HSE06 run on Ca3LaP3 [R3c] finished: calculated bandgap energy = 1.27 eV
revPBE0 run on Si3GeS8 [I-42m] finished: calculated bandgap energy = 3.15 eV
r²SCAN run on Rb2NaLiTe2 [P-4m2], using the Cs2NaLiTe2 cell parameters finished: calculated bandgap energy = 2.57 eV
r²SCAN run on Ga2Al4PNAs4 [Cm], +3% shear strain between [001] and [010] finished: calculated bandgap energy = 0.72 eV